r²SCAN run on Hf15SiO32 [P1] finished: formation energy = -3.7 eV per atom
HSE run on thallium bismuth selenide [R-3m] finished: electronic permittivity = 16.0, refractive index = 4.00, birefringence = 0.129, reflectance below the gap = 0.360, electronic polarisability = 23.5 Å³ per formula unit
HSE run on InNa3Cs2O4 [P21/c] finished: calculated band gap = 3.7 eV
r2SCAN+rVV10 run on Cs3Mg2Br5Cl2 [I4/mmm] finished: field gradient Vzz (Mg) = -0.59 ×10²¹ V/m², field gradient's asymmetry (Mg) = 0.00, quadrupole coupling size (Mg) = 2.86 MHz, highest NQR line (Mg) = 0.859 MHz, field gradient Vzz (Cl) = 4.93 ×10²¹ V/m², field gradient's asymmetry (Cl) = 0.00
r2SCAN+rVV10 run on BiSrCl5 [Pca21], spin polarization neglected finished: formation energy = -1.9 eV per atom
r²SCAN run on ScY2N3 [Immm] finished: distance to the next valence band = 0.00 eV
r²SCAN run on BeLiKF4 [P63] finished: mean electron effective mass = 0.67 electron masses
r2SCAN+rVV10 with HSE06 band edges run on I-42d MgGeAs2(110) on I-42d CdSnP2(110) (remark: not checked against measurements) finished: valence offset (film less substrate) = 0.03 eV, conduction offset (film less substrate) = 0.34 eV
r²SCAN run on TiSb2 [I4/mcm], (211) surface finished: surface energy = 0.9 J/m²
GGA-PBEsol run on Ga2ZnAu2 [P-3m1] finished: lowest optical phonon at the zone centre (negative if imaginary) = 32.99 cm⁻¹
r²SCAN run on GdPS [Pnma] finished: mean electron effective mass = 0.37 electron masses
r²SCAN run on SrCdBiH [P4/nmm] finished: energy above hull = 0.0 meV/atom, cohesive energy = 2.44 eV/atom, density = 7.01 g/cm³, formation energy with spin-orbit coupling = -0.555 eV/atom
r²SCAN run on TaPdBa4O8 [Cmmm] (remark: without LO-TO splitting) finished: highest zone-center phonon frequency = 774 cm⁻¹
r2SCAN with HSE06 band edges run on WB2 contact on AlGaN2(000-1) (remark: this method failed its lab check) finished: electron barrier = 0.74 eV, hole barrier = 3.45 eV
r²SCAN run on NpAc3O7 [Cmcm] finished: sizes of spin moments (with spin-orbit coupling, Np) = 1.68 μB, net spin moment (with spin-orbit coupling) = 1.85 μB per formula unit
r2SCAN+U shifted to the HSE06 gap run on V2CrNaO7 [C2] finished: refractive index at 589 nm (at 13° from a) = 2.14, refractive index at 589 nm (along b) = 2.19, refractive index at 589 nm (at 26° from c) = 2.24
r2SCAN+rVV10 run on ScCsP2S7 [C2] finished: hole mass (at 9° from [10−1]) = 1.5 m_e, hole mass (at 7° from [101]) = 3.1 m_e, hole mass (along b) = 4.0 m_e
r²SCAN run on Ga8Ag2Pd [C2/m] finished: volume = 18 Å³ per atom
r2SCAN+U run on PuZnCsCl6 [P312] finished: nearest neighbours (Zn–Cl) = 2.48 Å, nearest neighbours (Pu–Cl) = 2.74 Å, nearest neighbours (Cs–Cl) = 3.49 Å
GGA-PBEsol run on NaLiIn2Te4 [I-4], +3% shear strain between [001] and [100] finished: static dielectric constant = 10
r²SCAN run on Rh5FeCr6 [Immm] finished: calculated band gap = 0.0 eV
HSE run on Mg3Li2Si2 [R3m] finished: calculated least direct gap = 1.15 eV, calculated band gap with spin-orbit coupling = 0.37 eV
r²SCAN run on amorphous Al2O3-Y2O3-HfO2 (molar ratio 41.7:32.2:26.1) (remark: a learned potential made the glass) finished: static dielectric constant = 14.590
r²SCAN run on In4Zr5 [P63/mcm] finished: density = 7.54 g/cm³